First-principles data

- W₆RuPt (space group P4/mmm): GGA-PBEsol volume of the conventional unit cell 122.4 Å³, number of atoms in the cell 8
- In2Ga5N7 (space group R3m): HSEsol volume of the conventional unit cell (hexagonal axes) 513.5 Å³, number of formula units Z 3, volume per atom 12.23 Å³
- SrCaF₄ (space group P4/nmm): PET-MAD-S 1.6 (machine-learned potential) volume of the conventional unit cell 178.1 Å³, number of formula units Z 2, volume per atom 14.84 Å³
- Zr₄Rh₄SbAs₃ (space group P-43m): HSE volume of the conventional unit cell 227.2 Å³, number of formula units Z 1